We ran MACE-MPA-0 (machine-learned potential) on MoWSi6C8 in Amm2 and found that its volume of the conventional unit cell is 363.7 Å³ and its number of atoms in the cell is 32. We ran DFT (r2SCAN) on Sc₂TiO₅ in No. 8 and found that its volume of the conventional unit cell (Z = 2) is 204.0 Å³. When cupric molybdate-III is calculated with r²SCAN+U+rVV10, the volume of the conventional unit cell is 131.4 Å³, the number of atoms in the cell is 12 and the volume per atom is 10.95 Å³. We ran r²SCAN+rVV10 on silicon(IV) selenide in No. 14 and found that its volume of the conventional unit cell (48 atoms) is 1356 Å³. When Cd₂Ni₃F₁₅ in No. 146 is calculated with r²SCAN+U, the volume of the conventional unit cell (hexagonal axes, 60 atoms) is 730.2 Å³. When Ni₂GeSb in No. 187 is calculated with DFT (PBEsol), the volume of the conventional unit cell is 60.88 Å³ and the number of formula units Z is 1. When NaAuI₂ in No. 166 is calculated with hybrid DFT (HSE06), the volume of the conventional unit cell (hexagonal axes, 12 atoms) is 526.4 Å³. We ran MACE-MPA-0 (machine-learned potential) on Pd₅Se₂ in No. 15 and found that its volume of the conventional unit cell is 467.8 Å³ and its number of atoms in the cell is 28. We ran DFT (PBE) on SiSn in No. 225 and found that its volume of the conventional unit cell is 185.0 Å³, its number of formula units Z is 4 and its volume per atom is 23.12 Å³. When TiWAl₂Co₂ in No. 6 is calculated with DFT (PBE), the volume of the conventional unit cell (12 atoms) is 161.2 Å³. We ran r²SCAN+rVV10 on PbThCl₁₄ in No. 1 and found that its volume of the conventional unit cell is 465.4 Å³ and its number of formula units Z is 1. We ran DFT (r2SCAN) on Si₃O₄ in No. 21 and found that its volume of the conventional unit cell is 187.7 Å³, its number of atoms in the cell is 14 and its volume per atom is 13.41 Å³. When B₂NP in No. 115 is calculated with DFT (PBEsol), the volume of the conventional unit cell is 68.22 Å³ and the number of formula units Z is 2. When 1T-hafnium(IV) selenide is calculated with rev-vdW-DF2, the volume of the conventional unit cell (Z = 1) is 74.48 Å³. When Ni₆GeTe₂ in No. 107 is calculated with DFT (r2SCAN), the volume of the conventional unit cell is 259.0 Å³ and the number of formula units Z is 2. We ran DFT (PBEsol) on LiSrAlF6 in P312 and found that its volume of the conventional unit cell (Z = 1) is 114.3 Å³.